Computed values

Crystal  Symmetry  Method  Result
Al₃Rh₄Mn  Pmmm, #47  r²SCAN  volume of the unit cell 107.3 Å³; number of formula units Z 1
C28H24Cd2N6O12  P-1  r²SCAN+rVV10  unit cell volume 689.0 Å³; number of formula units Z 1